DFT results

intermetallic YSc2Sn in Cmcm, orthorhombic by r2SCAN -> net magnetic moment 0.00 μB per formula unit
Mn4SbAs3 in P-6m2, hexagonal by PW91 -> net magnetic moment 11.61 μB per formula unit